Calculated properties

At the r²SCAN level, YIrCu (space group Imma) shows a ΔE_hull of 3 meV atom⁻¹, a crystal binding energy relative to isolated atoms of 5.65 eV atom⁻¹, a density of states at the Fermi energy of 0.47 per eV per atom, a band value of the electronic specific heat coefficient of 3.36 mJ/(mol K²), a ρ of 11.23 g/cm^3 and a formation enthalpy with spin-orbit coupling of -0.600 eV atom⁻¹.

According to r²SCAN, LuAlO3 perovskite has a vibrational contribution to the entropy at 50 K of 5.0 J/(mol K), a vibrational contribution to the entropy at 100 K of 18.0 J/(mol K), a vibrational contribution to the entropy at 200 K of 50.5 J/(mol K), a vibrational contribution to the entropy at 298 K of 82.0 J/(mol K), a vibrational contribution to the entropy at 600 K of 154.5 J/(mol K) and a vibrational contribution to the entropy at 1000 K of 215.0 J/(mol K).

According to r²SCAN, Zr3Ru (space group Cmcm) has a ΔE_hull of 78 meV atom⁻¹, a crystal binding energy relative to isolated atoms of 6.12 eV atom⁻¹, a density of states at the Fermi energy of 1.15 per eV per atom, a band value of the electronic specific heat coefficient of 10.80 mJ/(mol K²) and a ρ of 7.41 g/cm^3.

At the r²SCAN level, C3 Ge3 Ti4 V2 (space group C2/c) shows a ΔE_hull of 5 meV atom⁻¹, a crystal binding energy relative to isolated atoms of 5.99 eV atom⁻¹, a density of states at the Fermi energy of 0.48 per eV per atom, a band value of the electronic specific heat coefficient of 13.4 mJ/(mol K²) and a ρ of 5.97 g/cm^3.